RuPdAs (F-43m, no. 216), (110) facet, 12.1 Å thick / GGA-PBEsol / work function 4.8 eV